With DFT (r2SCAN), we obtain for tetragonal PdVTi2N [P4/mmm] a resistivity times mean free path along worst axis of 50.0 ×10⁻¹⁶ Ω m².

Calculations on As substituting for Te in Hg3Te2Cl2 [I213] (1 in 8) with DFT (LDA) (remark: doubtful: it includes the strain energy of another functional's geometry) yield a substitution energy of 1.21 eV.

With hybrid DFT (HSE06), we obtain for Gd4O4SeS [C2/m] a Poisson's ratio (Hill average) of 0.267, a longitudinal speed of sound in a polycrystal of 5.155 km/s, a transverse speed of sound in a polycrystal of 2.908 km/s and an elastic Debye temperature of 370.2 K.

With HSE06 with spin–orbit coupling, we obtain for p-type transport in orthorhombic MgNaRbP2O7 [Cmc2_1] a Seebeck coefficient at 300 K (doping 1e+18 per cm³) of 745 μV/K, a Seebeck coefficient at 300 K (doping 1e+19 per cm³) of 546 μV/K, a Seebeck coefficient at 300 K (doping 1e+20 per cm³) of 347 μV/K and a Seebeck coefficient at 300 K (doping 1e+21 per cm³) of 141 μV/K.

Calculations on monoclinic Pb4SnSeTe4 [C2/m] with DFT (PBEsol) (remark: doubtful: the gap is so narrow that the bands may be inverted) yield a hole mass (harmonic mean over directions) of 0.091 m_e.

Calculations on tetragonal CoLaGeSi2 [I4mm] with DFT (r2SCAN) yield an elastic constant (C11) of 208 GPa, an elastic constant (C12) of 63.6 GPa, an elastic constant (C13) of 67.7 GPa, an elastic constant (C33) of 212 GPa, an elastic constant (C44) of 65.2 GPa and an elastic constant (C66) of 74.2 GPa.

Calculations on amorphous magnesium aluminum silicon sodium oxide (Mg0.38Al0.31Si0.2Na0.11O1.3) with r2SCAN+rVV10 (remark: a learned potential made the glass) yield a harmonic heat capacity (500 K) of 1.04 J/(g K) and a harmonic heat capacity (600 K) of 1.09 J/(g K).

Calculations on monoclinic C10H10CdCl2N2S2 [C2/c] with r2SCAN+rVV10 shifted to the HSE06 gap yield an onset of direct absorption at 1 per μm of 3.37 eV, a theoretical onset above band gap of 0.06 eV, an onset of direct absorption at 10 per μm of 3.38 eV, a direct absorption at 589 nm of 0.00 per μm and an efficiency of an ideal solar cell 0.5 μm thick by direct absorption of 1.9 %.

Calculations on orthorhombic MoTiB2 [Pmc2_1] with DFT (r2SCAN) yield a permittivity at 633 nm (ε1) of 3.4 and a permittivity at 633 nm (ε2) of 25.

With DFT (r2SCAN), we obtain for L10 GaTi [P4/mmm] a permittivity at 633 nm (ε1) of 2.9 and a permittivity at 633 nm (ε2) of 17.

With DFT (r2SCAN), we obtain for orthorhombic BiZrMg6 [Amm2] an interband ε2 (0.5 eV) of 63, an interband ε2 (0.75 eV) of 55, an interband ε2 (1 eV) of 44, an interband ε2 (1.25 eV) of 47, an interband ε2 (1.5 eV) of 39 and an interband ε2 (2 eV) of 28.

Calculations on amorphous silicon phosphorus oxide (Si0.8P0.2O2.1) with r2SCAN+rVV10 (remark: a learned potential made the glass) yield a density of 2.30 g/cm³.

Calculations on tetragonal Ga3IrNi4Y2 [P-4m2] with DFT (r2SCAN) yield a magnetisation of 0.016 T and a spin polarisation at Fermi level of 10 %.

With optB88-vdW, we obtain for γ′-Ni3Al [Pm-3m] an isotropic shear modulus of 84.1 GPa, an isotropic Young's modulus of 219 GPa, an isotropic Poisson's ratio of 0.302, an elastic constant C11 of 248 GPa, an elastic constant C12 of 152 GPa and an elastic constant C13 of 152 GPa. Measurements on Ni3Al (Pm-3m) find a shear modulus of 77 GPa (γ', polycrystalline average), a Young's modulus of 203.1 GPa (L1_2), a Poisson's ratio of 0.308 (γ', polycrystalline average), a C11 of 224 GPa (single crystal) and a C12 of 149 GPa (L1_2, extrapolated to 0 K).

With r2SCAN+U+rVV10, we obtain for monoclinic Mn(HSO4)2·H2O [P2_1/c] a bulk modulus of 29 GPa.

With DFT (r2SCAN), we obtain for rhombohedral Hf7Ca2O16 [R-3] a strongest Raman line of 283 cm-1, a strongest Raman line percent of area of 14, a strongest Raman line efficiency of 48 ×10⁻⁹ per cm per sr, a total Raman efficiency of 350 ×10⁻⁹ per cm per sr and a mean electronic permittivity of 4.23.

Calculations on trigonal In2BSb3 [P3m1] with PET-MAD-S 1.6+D3(BJ) (machine-learned potential) yield a shear modulus (Hill average) of 23.19 GPa, a Young's modulus (Hill average) of 60.38 GPa, an elastic constant C11 of 74.58 GPa, an elastic constant C12 of 30.32 GPa, an elastic constant C13 of 34.97 GPa and an elastic constant C33 of 119.1 GPa.

Calculations on orthorhombic HgCdMgSe3 [Imm2] with PET-MAD-S 1.6 (machine-learned potential) yield a volume of 28.3 Å³ per atom.

With DFT (r2SCAN), we obtain for tetragonal AlTlK2O4 [I-4] an electron effective mass of 0.55 electron masses.

Calculations on tetragonal InLaSr2 [P4mm] with DFT (r2SCAN) yield a plasma frequency of 2.39 eV, a rms Fermi velocity of 3.27 ×10⁵ m/s, a resistivity times mean free path of 32.9 ×10⁻¹⁶ Ω m², a lowest plasma frequency of 1.33 eV, a highest plasma frequency of 2.77 eV and a resistivity times mean free path along best axis of 26.1 ×10⁻¹⁶ Ω m².

With DFT (r2SCAN), we obtain for monoclinic CuCaP2O7 [P2_1/c] (temperature: 300 K) a frequency below which heat is carried in 100 nm grains (50%) of 71 cm-1 and a frequency below which heat is carried in 100 nm grains (90%) of 198 cm-1.

With DFT (r2SCAN), we obtain for orthorhombic CoVTi [Cmcm] an elastic constant (C44) of 69.3 GPa, an elastic constant (C55) of 67.9 GPa and an elastic constant (C66) of 78.5 GPa.

Calculations on monoclinic K2(HCO3)F·H2O [P2_1/m] with DFT (r2SCAN) yield a mean Bader basin volume (K) of 19.8 Å³, a mean Bader basin volume (H) of 1.6 Å³, a mean Bader basin volume (C) of 3.6 Å³, a mean Bader basin volume (O) of 18.5 Å³ and a mean Bader basin volume (F) of 16.6 Å³.

Calculations on cubic ordered Ga0.75Al0.25P [P-43m] (temperature: 300 K) with DFT (r2SCAN) yield a lattice thermal conductivity of 59 W/(m K), an isotopically pure lattice thermal conductivity of 61 W/(m K), a lattice thermal conductivity in 100 nm grains of 13 W/(m K), a lattice thermal diffusivity of 34 mm²/s, an isochoric heat capacity of 1.75 MJ/(m³ K) and a heat capacity weighted anharmonic linewidth percent of frequency of 0.56.

With DFT (r2SCAN), we obtain for orthorhombic W5V6Ge [Immm] a states at the Fermi level of 0.64 per eV per atom.

With DFT (r2SCAN), we obtain for a random solid solution of GaAlO3 [R-3c] a mixing energy of 11.6 meV/atom, an interaction parameter of 0.116 eV per shared site, a density of 5.30 g/cm³ and a volume above Vegard's law of 0.1 %.

With r2SCAN+U, we obtain for monoclinic PuCdF5 [C2/c] an energy above hull of 127 meV/atom and a density of 5.92 g/cm³.

Calculations on Nb2CuCS2 [P3m1] (-1% biaxial strain in the (11-20) plane) with PET-OMat-S (machine-learned potential) yield a volume of 14.8 Å³ per atom.

With r2SCAN+rVV10 with HSE06 band edges, we obtain for the tetragonal CoPt (101)/orthorhombic GeF2 (101) interface (remark: this method failed a lab check: a barrier's change between two metals on one substrate) an electron barrier of 2.33 eV and a hole barrier of 2.81 eV.

With DFT (PBEsol), we obtain for tetragonal Al4Co5Mn [P4/mmm] a resistivity at 300 K (a) of 10 μΩ cm and a resistivity at 300 K (c) of 20 μΩ cm.

Calculations on orthorhombic Mo2La2O7 [Pnnm] with r2SCAN+U yield an energy above hull of 67 meV/atom and a density of 6.56 g/cm³.

Calculations on rhombohedral SnIn2MnCl6 [R-3] with r2SCAN+U+rVV10 yield an electron density of states mass of 0.74 m_e, an effective density of conduction states at 300 K of 1.6e+19 per cm³, a distance to the next conduction band of its spin of 0.39 eV, a hole mass of 1.5 m_e, a hole density of states mass of 1.9 m_e and an effective density of valence states at 300 K of 6.6e+19 per cm³.